Calculated properties

Q: What does r2SCAN+rVV10 give for Ba4 Br1 Se3 (I4/mmm)?
A: The formation energy is -2.29 eV/atom.

Task: estimate the r2SCAN result for Pt6Si5 (P21/m) (at 300 K).
Answer: cubic force at classical thermal amplitudes (% of harmonic) 18, percentage contribution of four-phonon processes to the scattering of heat-carrying phonons 9 and tunnelling contribution as a percentage of thermal conductivity 12

Task: estimate the r2SCAN result for Ta2O5 (tantala) (C2).
Answer: upper bound on the polarization switching barrier 84.8 meV per atom, potential-well depth of the polar phase (upper limit) 84.8 meV per atom and E_nonpolar − E_polar 84.8 meV per atom

Task: estimate the r2SCAN result for LaCuZn2Al (Imm2).
Answer: ⟨V_Bader⟩(La) 22.5 Å^3, ⟨V_Bader⟩(Cu) 20.4 Å^3, ⟨V_Bader⟩(Zn) 19.1 Å^3 and ⟨V_Bader⟩(Al) 14.1 Å^3

Q: What does r2SCAN give for Al2 Cr1 Pd9 (P4/mmm)?
A: The NN Pd–Al separation is 2.72 angstrom, the NN Pd–Pd separation is 2.72 angstrom and the NN Cr–Pd separation is 2.75 angstrom.

Q: What does r2SCAN give for B2 Fe2 Ti1 (I4/mmm)?
A: The Ti local moment is -0.05 μ_B, the Fe local moment is 2.02 μ_B and the B local moment is -0.05 μ_B.

Q: What does r2SCAN give for F8 K3 Na1 Zn2 (P-3m1)?
A: The NN Zn–F separation is 1.84 angstrom, the NN Na–F separation is 2.21 angstrom and the NN K–F separation is 2.46 angstrom.

Task: estimate the r2SCAN result for Eu2 H7 Rh1 (C2/c).
Answer: NN Rh–H separation 1.65 angstrom and NN Eu–H separation 2.38 angstrom

Q: What does r2SCAN+U give for Li2Mn3GeO8 (C2/m)?
A: The saturation magnetic polarisation Js is 0.25 T.

Task: estimate the r2SCAN result for Nb4 Tc5 Ti1 (P4/mmm).
Answer: ⟨V_Bader⟩(Ti) 9.7 Å^3, ⟨V_Bader⟩(Nb) 13.5 Å^3 and ⟨V_Bader⟩(Tc) 18.8 Å^3

Task: estimate the PET-OMat-S (machine-learned potential) result for SrCdIn (C2/m).
Answer: K0 33 GPa

Q: What does r2SCAN give for PbTcO4 (P21/c)?
A: The Tc local moment is 0.42 μ_B.

Task: estimate the r2SCAN result for N1 Zn3 Zr3 (Fd-3m).
Answer: reflectance at a wavelength of 450 nm 34 %, reflectance at a wavelength of 550 nm 48 %, reflectance at a wavelength of 633 nm 52 % and reflectance at a wavelength of 650 nm 53 %

Task: estimate the mBEEF result for C1 Si7 Sn2 (R3m).
Answer: DOS within ~0.4 eV of EF 0.077 states/eV per atom

Task: estimate the r2SCAN result for eta-manganese(II) nitride ((110)-layered antiferromagnetic order).
Answer: net magnetic moment μ 0.00 Bohr magnetons per atom

Task: estimate the r2SCAN result for F8 Li1 Na1 Zn2 (C2/m).
Answer: electron DOS effective mass 10 m₀, effective density of states in the conduction band at 300 K 7.9e+20 cm⁻³, ΔE to next CB (same spin) 0.03 eV, hole mass 8.4 m₀, density of states effective mass of holes 7.5 m₀ and hole effective density of states (Nv) at 300 K 5.1e+20 cm⁻³